Q: What does DFT (r2SCAN) give for Al₃GaPNAs₂ in No. 8?
A: The highest zone-centre vibration of the computed cell is 542.5 cm⁻¹ and the energy of mixing from GaAl3N2As2 and GaAl3P2As2 in the Cmm2 structure is 27.35 meV/atom.

Task: estimate the hybrid DFT (HSE06) result for Ga4P3As in P3m1.
Answer: lowest optical phonon at the zone centre (negative if imaginary) 59.39 cm⁻¹

Q: What does DFT (r2SCAN) give for V6IrAl in Amm2?
A: The reflectance (450 nm) is 56 %, the reflectance (550 nm) is 57 %, the reflectance (633 nm) is 63 % and the reflectance (650 nm) is 63 %.

Q: What does DFT (r2SCAN) give for V₂ScBiO₈ in No. 164?
A: The volume is 14.7 Å³/atom.